Calculated properties

DFT-r2SCAN predicts that Be2CaN2 in I4/mcm, no. 140 has a volume of the unit cell (Z = 4) of 209.6 Å³.
DFT-r2SCAN predicts that CuGe2P3 in Cc, no. 9 has a unit-cell volume (24 atoms) of 458.6 Å³ and a volume per atom of 19.11 Å³.
DFT-r2SCAN gives Zn2CaN2 in P-3m1, no. 164 a cell volume (5 atoms) of 61.35 Å³.
rSCAN gives Cu2GaAlO4 in P-3m1 a unit cell volume of 83.94 Å³, a number of formula units Z of 1 and a volume per atom of 10.49 Å³.
r2SCAN+U gives MoNbO4 in I41md, no. 109 a volume of the conventional unit cell (Z = 4) of 288.5 Å³ and a volume per atom of 12.02 Å³.
DFT-r2SCAN predicts that Ni3PdPtCo5 in Amm2, no. 38 has a cell volume (20 atoms) of 234.1 Å³.
MACE-MPA-0 (machine-learned potential) gives AlAuTe2 in P3m1, no. 156 a unit cell volume of 127.2 Å³ and a number of formula units Z of 1.
DFT-r2SCAN predicts that Ti2Ge in Pnma, no. 62 has a volume of the unit cell (12 atoms) of 197.5 Å³ and a volume per atom of 16.46 Å³.
DFT-r2SCAN gives Zr6SnSi2 in I4/mcm a unit-cell volume of 739.4 Å³ and a number of atoms in the cell of 36.
DFT-r2SCAN predicts that LaAlGe in I41md has a unit cell volume (Z = 4) of 282.8 Å³ and a volume per atom of 23.57 Å³.
DFT-r2SCAN predicts that NiZr2 in I4/mcm, no. 140 has a unit cell volume of 219.6 Å³, a number of atoms in the cell of 12 and a volume per atom of 18.30 Å³.
DFT-r2SCAN gives Hg2PI in P-4m2 a conventional cell volume of 129.5 Å³ and a number of atoms in the cell of 4.
PBE+D4 predicts that 2H-SiC in P63mc has a unit cell volume of 41.09 Å³ and a number of formula units Z of 2.
r2SCAN+U predicts that GdTiAsO6 in P312 has a volume of the unit cell (Z = 1) of 107.0 Å³ and a volume per atom of 11.89 Å³.
SevenNet-l3i5 (machine-learned potential) gives Ir2MoTaSi2 in Pmc21, no. 26 a volume of the unit cell (12 atoms) of 176.7 Å³ and a volume per atom of 14.72 Å³.
r2SCAN+rVV10 predicts that CdBi4Se7 in P-3m1, no. 164 has a conventional cell volume of 670.3 Å³ and a number of atoms in the cell of 24.
DFT-PBE gives CuZnO2 in P3m1 a volume of the unit cell of 96.73 Å³, a number of formula units Z of 2 and a volume per atom of 12.09 Å³.
DFT-HSE06 gives HgAl2Se2 in R-3m a unit cell volume (hexagonal axes, Z = 3) of 447.8 Å³.
DFT-PBEsol gives Mo4Ag in I4/mmm a conventional cell volume of 157.5 Å³ and a number of atoms in the cell of 10.
DFT-PBE gives MoW3 in Ama2 a unit cell volume of 260.4 Å³ and a number of formula units Z of 4.
PET-MAD-S 1.6 (machine-learned potential) gives Al2Cu2Te2SeS in P1, no. 1 a volume of the conventional unit cell of 187.1 Å³ and a number of atoms in the cell of 8.
EAM (force field) gives PdCoZr4 in P4/mmm, no. 123 a unit cell volume (6 atoms) of 117.7 Å³.
r2SCAN+rVV10 predicts that Cd3HgTe4 in P-4m2, no. 115 has a unit cell volume of 277.0 Å³, a number of atoms in the cell of 8 and a volume per atom of 34.63 Å³.
vdW-DF3-opt1 predicts that AlGa4YN6 in P3m1, no. 156 has a cell volume of 147.4 Å³ and a number of formula units Z of 1.